MoTi2Sc [P4/mmm] by r²SCAN → hull distance 70 meV per atom, E_coh 4.75 eV per atom, electronic density of states at the Fermi level N(EF) 0.89 per eV per atom, unenhanced Sommerfeld coefficient γ 8.40 mJ/(mol K²), mass per unit volume 5.31 g/cm^3
Cu2AsS4 [I-42m] by r²SCAN → hull distance 73 meV per atom, E_coh 3.40 eV per atom, electronic density of states at the Fermi level N(EF) 0.81 per eV per atom, unenhanced Sommerfeld coefficient γ 13.30 mJ/(mol K²), mass per unit volume 3.92 g/cm^3
OsAmBa2O6 [Fm-3m] by r²SCAN → hull distance 0.0 meV per atom, E_coh 5.73 eV per atom, electronic density of states at the Fermi level N(EF) 0.08 per eV per atom, unenhanced Sommerfeld coefficient γ 1.9 mJ/(mol K²), mass per unit volume 8.80 g/cm^3, energy of formation including the spin-orbit interaction -2.607 eV per atom
AlPd2MgLa [I-4m2] by r²SCAN → hull distance 41 meV per atom, E_coh 4.24 eV per atom, electronic density of states at the Fermi level N(EF) 0.52 per eV per atom, unenhanced Sommerfeld coefficient γ 6.15 mJ/(mol K²), mass per unit volume 6.51 g/cm^3